r²SCAN gives La$_2$ScGe$_2$ (space group Immm, no. 71) a shear modulus of 44.2 GPa, a tensile modulus of 108 GPa, a Poisson's ratio (μ) of 0.22, a density of 5.85 g cm⁻³, a bulk modulus of 65.0 GPa and an A$_U$ of 0.20. r²SCAN gives Mg$_2$B (space group P-3m1, no. 164) a shear modulus of 45.3 GPa, a tensile modulus of 112 GPa, a Poisson's ratio (μ) of 0.23, a density of 2.08 g cm⁻³, a bulk modulus of 66.3 GPa and an A$_U$ of 2.1.